{"compound": "Hf4GeC2", "space_group": "Cmcm", "method": "r²SCAN+rVV10", "unit-cell volume (Z = 4) [Å³]": 433.7}
{"compound": "Ge-I", "method": "revTPSS", "unit-cell volume [Å³]": 173.0, "number of atoms in the cell": 8}